When SrSiBi₂O₈ (P3̄) is calculated with HSE, the volume of the unit cell (Z = 1) is 168.5 Å³ and the volume per atom is 14.04 Å³.
We ran r²SCAN on LiCu₃Be₂ intermetallic (P4/mmm) and found that its volume of the unit cell is 63.60 Å³, its number of atoms in the cell is 6 and its volume per atom is 10.60 Å³.